formula, symmetry, theory, result
MgWCo4Ga2, "P4/mmm, No. 123", PBEsol+DMFT, γ 52.216 mJ/(mol K²)
iron diantimonide (FeSb2), "Pnnm, No. 58", DFT-r2SCAN, phonon contribution to the entropy (T = 50 K) 10.8 J/(mol K); phonon contribution to the entropy (T = 100 K) 36.0 J/(mol K); phonon contribution to the entropy (T = 200 K) 77.1 J/(mol K); phonon contribution to the entropy (T = 298 K) 104.7 J/(mol K); phonon contribution to the entropy (T = 600 K) 155.4 J/(mol K); phonon contribution to the entropy (T = 1000 K) 193.5 J/(mol K)
TiAlC2, "P4/mmm, No. 123", DFT-PBEsol, entropy at 298.15 K 60.28 J/(mol K)
NaEuGa4, "P-6m2, No. 187", DFT-r2SCAN, convex hull distance ΔE_hull 12 meV per atom; E_coh per atom 2.87 eV atom⁻¹; total density of states (TDOS) at EF 0.54 per eV per atom; band value of the electronic specific heat coefficient 7.62 mJ/(mol K²); mass per unit volume 6.05 g/cc
FeCoRh, "I4mm, No. 107", DFT-r2SCAN, convex hull distance ΔE_hull 8 meV per atom; E_coh per atom 5.10 eV atom⁻¹; total density of states (TDOS) at EF 0.52 per eV per atom; band value of the electronic specific heat coefficient 3.66 mJ/(mol K²); mass per unit volume 9.64 g/cc
Ba3Pa2PuAs6, C2/m, r²SCAN+rVV10, convex hull distance ΔE_hull 3 meV per atom; E_coh per atom 4.91 eV atom⁻¹; total density of states (TDOS) at EF 0.65 per eV per atom; band value of the electronic specific heat coefficient 18.5 mJ/(mol K²); mass per unit volume 7.25 g/cc; energy of formation including the spin-orbit interaction -1.383 eV atom⁻¹
LiNd2OsO6, P21/c, DFT-r2SCAN, heat capacity Cv at 50 K 34 J/(mol K); heat capacity Cv at 100 K 83 J/(mol K); heat capacity Cv at 200 K 158 J/(mol K); heat capacity Cv at 298 K 196 J/(mol K); heat capacity Cv at 600 K 234 J/(mol K); heat capacity Cv at 1000 K 243 J/(mol K)
TiTaCrCo, F-43m, DFT-r2SCAN, convex hull distance ΔE_hull 115 meV per atom; E_coh per atom 5.30 eV atom⁻¹; total density of states (TDOS) at EF 0.37 per eV per atom; band value of the electronic specific heat coefficient 3.44 mJ/(mol K²); mass per unit volume 10.21 g/cc; energy of formation including the spin-orbit interaction -0.097 eV atom⁻¹
Y6CoAu2, P21/c, DFT-r2SCAN, convex hull distance ΔE_hull 78 meV per atom; E_coh per atom 4.45 eV atom⁻¹; total density of states (TDOS) at EF 0.97 per eV per atom; band value of the electronic specific heat coefficient 20.52 mJ/(mol K²); mass per unit volume 6.74 g/cc; energy of formation including the spin-orbit interaction -0.443 eV atom⁻¹
ZrAu3, Pmmn, DFT-r2SCAN, convex hull distance ΔE_hull 0.0 meV per atom; E_coh per atom 4.54 eV atom⁻¹; total density of states (TDOS) at EF 0.49 per eV per atom; band value of the electronic specific heat coefficient 4.68 mJ/(mol K²); mass per unit volume 15.51 g/cc; energy of formation including the spin-orbit interaction -0.575 eV atom⁻¹
Ag3Au4In, "I4/mmm, No. 139", DFT-r2SCAN, convex hull distance ΔE_hull 19 meV per atom; E_coh per atom 3.20 eV atom⁻¹; total density of states (TDOS) at EF 0.25 per eV per atom; band value of the electronic specific heat coefficient 4.72 mJ/(mol K²); mass per unit volume 14.23 g/cc; energy of formation including the spin-orbit interaction -0.108 eV atom⁻¹
β-W-type Nb3In, -, PBEsol+DMFT, γ 19.640 mJ/(mol K²)